Simulation summary

r²SCAN gives monoclinic Ti₃InN (C2/m) a unit cell volume (Z = 4) of 300.1 Å³.
vdW-DF-C09 predicts that SnMgO2 (Imma) has a unit cell volume (Z = 4) of 262.4 Å³.
revPBE predicts that Pt has a unit cell volume (4 atoms) of 63.03 Å³ and a volume per atom of 15.76 Å³.
r2SCAN+D3(BJ) predicts that rhombohedral BiSbTe₃ (R3m) has a unit cell volume (hexagonal axes) of 507.3 Å³ and a number of formula units Z of 3.
r²SCAN predicts that GdRh6SnB2 (P4/mmm) has a unit cell volume (10 atoms) of 143.2 Å³.
HSE06 predicts that monoclinic BiNb₃O₉ (P2₁/m) has a unit cell volume of 334.4 Å³, a number of atoms in the cell of 26 and a volume per atom of 12.86 Å³.
r²SCAN gives B20 MnSi (P213) a unit cell volume (Z = 4) of 94.56 Å³ and a volume per atom of 11.82 Å³.
BEEF-vdW predicts that Zr2SiC (P63/mmc) has a unit cell volume (8 atoms) of 129.6 Å³ and a volume per atom of 16.20 Å³.